formula; symmetry; system; theory; result
monoclinic K₂TlNpBr₆; P2₁/c; -; r²SCAN+U; "computed least direct gap 2.80 eV; computed band gap with spin-orbit coupling 2.54 eV"
monoclinic K₂ZnPd₂O₆; C2/m; -; HSE06; "computed least direct gap 3.08 eV; computed band gap with spin-orbit coupling 3.07 eV"
hexagonal Nb₂Fe₃Ge; P6₃/mmc; -; r2SCAN; "reflectance (450 nm) 54 %; reflectance (550 nm) 57 %; reflectance (633 nm) 54 %; reflectance (650 nm) 54 %"
β-TiBr₃; -; at 300 kelvin; r²SCAN+U+rVV10; "median free path (heat carriers) 19 nm; median speed (heat carriers) 2.4 km/s; median lifetime (heat carriers) 7.6 ps"
tetragonal HfNi₅Ge; P4/mmm; -; r2SCAN; "field gradient Vzz (Hf) 2.63 ×10²¹ V/m²; field gradient's asymmetry (Hf) 0.00; quadrupole coupling size (Hf) 214 MHz; highest NQR line (Hf) 45.8 MHz; field gradient Vzz (Ge) 3.30 ×10²¹ V/m²; field gradient's asymmetry (Ge) 0.00"
Cs3LaI6; P42/m; -; r2SCAN; volume 50.7 Å³ per atom
monoclinic ZrMo₂O₈; C2/m; -; HSE06; "computed least direct gap 4.43 eV; computed band gap with spin-orbit coupling 4.28 eV"
rhombohedral PdCu; R-3m; -; r2SCAN; "quadrupole coupling size (Cu) 9.20 MHz; highest NQR line (Cu) 4.60 MHz"